First-principles data

r²SCAN gives monoclinic La8Ru2Zn in C2/m an average volume per atom of 34 Å³ per atom.